Al5Sc3 in Cmcm was studied in DFT (r2SCAN), where its bulk resistivity times mean free path along the axis where the product is largest equals 20.5 ×10⁻¹⁶ Ω m².

La2SiN3 in Cmce was studied in DFT (r2SCAN), where its bulk resistivity times mean free path along the axis where the product is largest equals 29.0 ×10⁻¹⁶ Ω m².

Within DFT (r2SCAN), Pt2MnMg in Cmmm is found to have a bulk resistivity times mean free path along the axis where the product is largest of 18.9 ×10⁻¹⁶ Ω m².

Within DFT (r2SCAN), Zr4GeSb in P4/mcc is found to have a bulk resistivity times mean free path along the axis where the product is largest of 59.1 ×10⁻¹⁶ Ω m².

Sn3Ni4Y2 in Cmce was studied in DFT (r2SCAN), where its bulk resistivity times mean free path along the axis where the product is largest equals 22.6 ×10⁻¹⁶ Ω m².

Y4Ir3Cu in P4/mmm was studied in DFT (r2SCAN), where its bulk resistivity times mean free path along the axis where the product is largest equals 16.0 ×10⁻¹⁶ Ω m² and its transport spin polarization P_t equals 28 %.

Within DFT (r2SCAN), GaNbTaB in P-3m1 is found to have a bulk resistivity times mean free path along the axis where the product is largest of 25.1 ×10⁻¹⁶ Ω m².

Within DFT (r2SCAN), ZnMg4 in I4/m is found to have a bulk resistivity times mean free path along the axis where the product is largest of 11.2 ×10⁻¹⁶ Ω m².

Ir2NiMgB in P4/mmm was studied in DFT (r2SCAN), where its bulk resistivity times mean free path along the axis where the product is largest equals 20.8 ×10⁻¹⁶ Ω m² and its transport spin polarization P_t equals -48 %.

Within DFT (r2SCAN), Ba2Ir2Sn2N in C2/m is found to have a bulk resistivity times mean free path along the axis where the product is largest of 42.9 ×10⁻¹⁶ Ω m².

Within DFT (r2SCAN), FeCo6Ge3 in P21/m is found to have a bulk resistivity times mean free path along the axis where the product is largest of 21.4 ×10⁻¹⁶ Ω m² and a transport spin polarization P_t of 94 %.

Zn5Pt2Y in Immm was studied in DFT (r2SCAN), where its bulk resistivity times mean free path along the axis where the product is largest equals 18.2 ×10⁻¹⁶ Ω m².